{"compound": "Au1 Pt1 Y2", "space_group": "P4/mmm", "method": "WC", "remark": "doubtful", "DOS near EF (about ±0.2 eV) [states/eV per atom]": 0.723, "average vF [10⁵ m/s]": 5.211}
{"compound": "Mo3 Nb2 Ta1", "space_group": "Amm2", "system": "(010) slab, 4.8 Å thick", "method": "r2SCAN meta-GGA", "DOS near EF (about ±0.2 eV) [states/eV per atom]": 0.834}
{"compound": "PdIn", "space_group": "P63/mmc", "method": "HSEsol+SOC", "DOS near EF (about ±0.2 eV) [states/eV per atom]": 0.319}
{"compound": "TiZrTaSe6", "space_group": "P3m1", "system": "+1.5% biaxial strain in the (0001) plane", "method": "r2SCAN+rVV10", "DOS near EF (about ±0.2 eV) [states/eV per atom]": 0.379, "ΔE vs. the undeformed cell [meV/atom]": 4.578, "mean in-plane stress σ∥ (positive = tensile) [GPa]": 2.086}
{"compound": "Pd1 Sc2 Zr1", "space_group": "P4/mmm", "system": "under biaxial strain of -0.5% in the (001) plane", "method": "DFT (PBEsol)", "remark": "doubtful: the average over energy may be far from the value at the Fermi level itself, and can even change the other way", "DOS near EF (about ±0.2 eV) [states/eV per atom]": 1.115}
{"compound": "In1 Mg1 Sc2", "space_group": "Fm-3m", "method": "DFT (PBEsol)", "DOS near EF (about ±0.2 eV) [states/eV per atom]": 0.848, "average vF [10⁵ m/s]": 2.369, "intraband plasma frequency ωp (isotropic average) [eV]": 2.706, "bulk resistivity × MFP, directional mean [10⁻¹⁶ Ω m²]": 19.32}
{"compound": "Ca2 Hf1 Nb1 Sb4", "space_group": "P2/m", "method": "r2SCAN meta-GGA", "DOS near EF (about ±0.2 eV) [states/eV per atom]": 0.525}
{"compound": "Au2 Ni1 Sc3", "space_group": "P4/mmm", "method": "r2SCAN+rVV10", "DOS near EF (about ±0.2 eV) [states/eV per atom]": 0.648}
{"compound": "ordered Sr0.25Ca0.75Ge", "space_group": "Cm", "system": "+2% uniaxial strain parallel to [100]", "method": "r2SCAN meta-GGA", "DOS near EF (about ±0.2 eV) [states/eV per atom]": 0.346, "ΔE vs. the undeformed cell [meV/atom]": 2.831, "applied uniaxial stress (σ > 0 for tension) [GPa]": 1.686}
{"compound": "URhP2", "space_group": "P4/nmm", "method": "DFT-LDA", "DOS near EF (about ±0.2 eV) [states/eV per atom]": 1.215}
{"compound": "Au2 Mg1 Ta1", "space_group": "I4/mmm", "method": "rev-vdW-DF2", "DOS near EF (about ±0.2 eV) [states/eV per atom]": 0.561, "average vF [10⁵ m/s]": 4.826}
{"compound": "Al6 Ta1", "system": "thin film exposing the (101) face, thickness ≈ 8 Å, indexed as {771} in the underlying cubic cell", "method": "r2SCAN meta-GGA", "DOS near EF (about ±0.2 eV) [states/eV per atom]": 0.543}
{"compound": "Ga4 Hf1 Pt2 Zr1", "space_group": "Amm2", "system": "at 12 gigapascals", "method": "DFT (PBEsol)", "DOS near EF (about ±0.2 eV) [states/eV per atom]": 0.346}
{"compound": "Sn1 Te4 Ti1", "space_group": "P3m1", "system": "under biaxial strain of +0.75% in the (0001) plane", "method": "TM", "DOS near EF (about ±0.2 eV) [states/eV per atom]": 0.488}
{"compound": "Mn4PdPt", "space_group": "Amm2", "method": "TASK", "DOS near EF (about ±0.2 eV) [states/eV per atom]": 0.349, "spin polarisation in the vicinity of the Fermi level [%]": -27.10, "maximum local spin moment [μB]": 3.763}
{"compound": "rutile VO2", "space_group": "P42/mnm", "method": "HSE03", "DOS near EF (about ±0.2 eV) [states/eV per atom]": 0.038, "spin polarisation in the vicinity of the Fermi level [%]": 100, "maximum local spin moment [μB]": 0.898}